Compound & Space group & System & Theory & Remark & Result \\
\hline
Bi$_{2}$Se$_{2}$S & R3m & - & r2SCAN+rVV10 & - & formation energy relative to the convex hull 23 meV atom⁻¹; cohesive energy per atom 3.14 eV per atom; theoretical density 7.19 g/cm³; ΔH$_{f}$ (incl. SOC) -0.310 eV per atom \\
Pt$_{2}$ZrMgSb$_{2}$ & I-42d & at 300 K & r2SCAN meta-GGA & - & lattice contribution to the thermal conductivity along a within one grain of size 100 nm 4.3 W/m·K; lattice thermal conductivity κ$_{L}$ of an individual 100 nm crystallite along the b axis 4.3 W/m·K; intragrain lattice thermal conductivity along c for a grain size of 100 nm 4.0 W/m·K \\
GaPt$_{6}$Sc & P4/mmm & - & r2SCAN meta-GGA & - & average atomic basin volume of scandium from Bader analysis 9.0 Å^3; average atomic basin volume of platinum from Bader analysis 17.2 Å^3; average atomic basin volume of gallium from Bader analysis 10.4 Å^3 \\
C$_{26}$H$_{26}$Cu$_{2}$N$_{8}$O$_{8}$ & P-1 & - & r2SCAN+rVV10 & - & spin splitting between the valence band edges 0.42 eV; opposite-spin CBM relative to the overall CBM 1.06 eV \\
ZrLaKO$_{4}$ & P-42$_{1}$m & - & r2SCAN meta-GGA & - & average Bader charge of K 0.84 e; average Bader charge of La 2.12 e; average Bader charge of Zr 2.57 e; average Bader charge of O -1.38 e \\
(ZnO)$_{0.74}$(SiO$_{2}$)$_{0.26}$ glass & - & - & r2SCAN+rVV10 & a learned potential made the glass; this method failed its lab check; its conductivities tend to be low & Allen–Feldman (AF) thermal conductivity at T = 300 K 0.656 W/m·K; D$_{th}$ at 300 K 0.269 mm²/s \\
C$_{6}$H$_{12}$K$_{2}$MnN$_{8}$O$_{16}$ & P-1 & - & r2SCAN+U+rVV10 & - & C$_{24}$ -1.0 GPa; C$_{25}$ -4.4 GPa; C$_{26}$ -1.6 GPa; C$_{34}$ 0.0 GPa; C$_{35}$ -6.2 GPa; C$_{36}$ 0.1 GPa \\
Bi$_{3}$Zn$_{4}$Ba$_{2}$P & C222 & -1.5% biaxial strain in the (001) plane & r2SCAN meta-GGA & - & mean in-plane stress σ$_{∥}$ (positive = tensile) -1.751 GPa \\
Mg$_{2}$SrS$_{3}$ & P-3m1 & Sr vacancy defect & r2SCAN with HSE06 band edges & further charges may be stable & luminescence band width at 300 K for capture of an electron by the defect with charge +2 0.68 eV \\
Zn$_{6}$Sr$_{2}$Ba & P6/mmm & - & r2SCAN meta-GGA & - & real part of the dielectric function at 633 nm -12; imaginary dielectric function ε$_{2}$(633 nm) 8.0 \\
KSrBr3 & R-3 & - & r2SCAN+rVV10 & - & valence-band separation E$_{v1}$ − E$_{v2}$ 0.00 eV \\
In & R-3m & - & r2SCAN meta-GGA & - & real part of the dielectric function at 633 nm -24; imaginary dielectric function ε$_{2}$(633 nm) 36 \\
Ag2InGaTe4 & I-42m & - & r2SCAN+rVV10 & - & m* of holes parallel to the (001) plane 0.42 mₑ; hole mass parallel to the c-axis 0.50 mₑ \\
AgInCl4 & P-42c & - & r2SCAN+rVV10 & - & electron effective mass in the ab plane 0.48 mₑ; conduction-band effective mass along c 0.50 mₑ \\
BiB2O4F & P32 & - & r2SCAN+SOC & - & VB spin splitting 12 meV; conduction-band spin splitting Δ$_{c}$ 170 meV; conduction-band spin-splitting constant α 0.60 eV Å \\
Cu$_{2}$Ba$_{2}$AsP & P-6m2 & - & r2SCAN meta-GGA & - & total solar absorptance of an opaque surface 64 %; daylight transmittance of a 10 nm film 33 %; width of the hyperbolic region 0.00 eV; average interband ε₂ between 800 and 2500 nm 1.3 \\